- tetragonal Sc2Ti2O5S2 (I4/mmm, no. 139): r2SCAN meta-GGA energy separation between the two highest valence bands 0.00 eV
- rhombohedral AcScGa2O6 (R-3, no. 148): r2SCAN meta-GGA energy separation between the two highest valence bands 0.04 eV
- monoclinic Ra2AcTaO6 (C2/m, no. 12): r2SCAN meta-GGA energy separation between the two highest valence bands 0.00 eV
- cubic tin tungstate (P213, no. 198): r2SCAN meta-GGA energy separation between the two highest valence bands 0.00 eV
- tetragonal neodymium oxybromide (P4/nmm, no. 129): r2SCAN meta-GGA energy separation between the two highest valence bands 0.02 eV
- monoclinic Zn2PdCl8 (C2/m, no. 12): r2SCAN+rVV10 energy separation between the two highest valence bands 0.00 eV
- monoclinic BaGeSe2 (C2/c, no. 15): r2SCAN+rVV10 energy separation between the two highest valence bands 0.12 eV
- triclinic C17H18O3 (P-1, no. 2): r2SCAN+rVV10 energy separation between the two highest valence bands 0.04 eV
- tetragonal KSr2BiF8 (I4/mmm, no. 139): r2SCAN meta-GGA energy separation between the two highest valence bands 1.13 eV
- rhombohedral K2ZrI6 (R-3, no. 148): r2SCAN+rVV10 energy separation between the two highest valence bands 0.05 eV
- rhombohedral KZr2(AsO4)3 (R-3c, no. 167): r2SCAN meta-GGA energy separation between the two highest valence bands 0.00 eV
- monoclinic C6H4BrNO2 (P21/c, no. 14): r2SCAN+rVV10 energy separation between the two highest valence bands 0.00 eV
- monoclinic Li2PbCeSe4 (P2/m, no. 10): r2SCAN meta-GGA energy separation between the two highest valence bands 0.70 eV
- monoclinic ordered Cs2Ge0.5Si0.5S3 (Cm, no. 8): r2SCAN+rVV10 energy separation between the two highest valence bands 0.00 eV
- tetragonal AgPa2NbO8 (I-4, no. 82): r2SCAN meta-GGA energy separation between the two highest valence bands 0.24 eV
- monoclinic BaTeSe (Cc, no. 9): r2SCAN+rVV10 energy separation between the two highest valence bands 0.22 eV
- orthorhombic lead aluminate (Ama2, no. 40): r2SCAN meta-GGA energy separation between the two highest valence bands 0.07 eV
- triclinic C13H14F2N6O2 (P-1, no. 2): r2SCAN+rVV10 energy separation between the two highest valence bands 0.03 eV
- trigonal ErAgP2Se6 (P-31c, no. 163): r2SCAN+rVV10 energy separation between the two highest valence bands 0.00 eV
- hexagonal ordered W0.25Mo0.75Te1.5Se0.5 (P-6m2, no. 187): r2SCAN+rVV10 energy separation between the two highest valence bands 0.07 eV
- LiRaSb (P63/mmc): r2SCAN+rVV10 energy separation between the two highest valence bands 0.00 eV
- CsRb3Cl4 (Pm-3m): r2SCAN+rVV10 energy separation between the two highest valence bands 0.00 eV
- monoclinic vanadyl phosphate (C2/c, no. 15): r2SCAN meta-GGA energy separation between the two highest valence bands 0.18 eV
- monoclinic BaGaPaO5 (C2/c, no. 15): r2SCAN meta-GGA energy separation between the two highest valence bands 0.22 eV
- Cs2NaAs7 (P21/c): r2SCAN+rVV10 energy separation between the two highest valence bands 0.07 eV
- orthorhombic Ba2BN2F (Pnma, no. 62): r2SCAN meta-GGA energy separation between the two highest valence bands 0.00 eV
- monoclinic Tl2LaTbSe4 (P2/m, no. 10): r2SCAN+rVV10 energy separation between the two highest valence bands 0.72 eV
- Pb2ZnTeO6 (C2/m): r2SCAN meta-GGA energy separation between the two highest valence bands 0.02 eV
- orthorhombic RbVO2(SO4) (P212121, no. 19): r2SCAN meta-GGA energy separation between the two highest valence bands 0.00 eV
- monoclinic CsAgYBr5 (C2/c, no. 15): r2SCAN+rVV10 energy separation between the two highest valence bands 0.15 eV
- Sr(N3)2 (Fddd): r2SCAN meta-GGA energy separation between the two highest valence bands 0.00 eV
- triclinic C11H15N3O3 (P-1, no. 2): r2SCAN+rVV10 energy separation between the two highest valence bands 0.13 eV